Au2CuInSn4 in Pmn21 was studied in PBEsol, where its unit cell volume equals 367.1 Å³ and its number of atoms in the cell equals 16. hexagonal germanium oxide was studied in PET-OMAD-S+D3(BJ) (machine-learned potential), where its unit cell volume (Z = 3) equals 117.7 Å³ and its volume per atom equals 13.08 Å³. NiRuSi4 in P4/mmm was studied in r²SCAN, where its unit cell volume (Z = 1) equals 83.16 Å³. Within r²SCAN, CaPtSiGe2 in I4mm is found to have a unit cell volume (Z = 2) of 190.0 Å³. Within r²SCAN, TiRu4Si3 in Pmmm is found to have a unit cell volume (8 atoms) of 102.5 Å³. Cs2NaYH6 in Fm-3m was studied in r2SCAN+rVV10, where its unit cell volume (Z = 4) equals 770.8 Å³. PtCoGeSi in Pm was studied in PBEsol, where its unit cell volume equals 110.0 Å³ and its number of formula units Z equals 2. EuGd2O4 in Cmcm was studied in PBE, where its unit cell volume equals 431.8 Å³ and its number of formula units Z equals 4. TaNiGa in F-43m was studied in optB88-vdW, where its unit cell volume (Z = 4) equals 188.7 Å³. Fe3Al4 in C2/m was studied in PET-OMat-S (machine-learned potential) (remark: doubtful: it relaxed to a cell whose proportions differ from the given one's by over 8%), where its unit cell volume equals 187.7 Å³ and its number of formula units Z equals 2. Within r²SCAN, TiRhBi in F-43m is found to have a unit cell volume of 241.9 Å³, a number of formula units Z of 4 and a volume per atom of 20.16 Å³. NaCaHgSb in F-43m was studied in r2SCAN+rVV10, where its unit cell volume equals 423.8 Å³ and its number of atoms in the cell equals 16. Within LDA, magnesium telluride in P63/mmc is found to have a unit cell volume of 122.0 Å³ and a number of atoms in the cell of 4. Within TPSS, Sc4Sb3Se in Pm-3m is found to have a unit cell volume of 193.4 Å³ and a number of atoms in the cell of 8. Y(C2N3)(CN2) in Pnma was studied in r2SCAN+rVV10, where its unit cell volume (36 atoms) equals 437.4 Å³ and its volume per atom equals 12.15 Å³. La4FeRu3As4O4 in P-4m2 was studied in r²SCAN, where its unit cell volume equals 291.0 Å³, its number of formula units Z equals 1 and its volume per atom equals 18.19 Å³. GeSi5C2 in Pmm2 was studied in PBE, where its unit cell volume (8 atoms) equals 121.5 Å³. Zr2Rh in I4/mcm was studied in PET-OMAD-S (machine-learned potential), where its unit cell volume (12 atoms) equals 229.8 Å³. Within MS-B86bl, SbAsO4 in I41md is found to have a unit cell volume of 304.2 Å³ and a number of atoms in the cell of 24. Within r2SCAN+rVV10, Li4Al3H3 in R-3m is found to have a unit cell volume (hexagonal axes, Z = 3) of 340.8 Å³. Zr3HfO8 in Amm2 was studied in SevenNet-l3i5 (machine-learned potential), where its unit cell volume (24 atoms) equals 279.2 Å³. B2 thallous chloride was studied in r2SCAN+rVV10, where its unit cell volume (Z = 1) equals 54.60 Å³. BaCa3Pd in I4mm was studied in PET-OMat-S (machine-learned potential), where its unit cell volume equals 401.2 Å³ and its number of atoms in the cell equals 10. Cu4Hg2SiGeS8 in Pm was studied in HSE06, where its unit cell volume equals 318.1 Å³ and its number of atoms in the cell equals 16.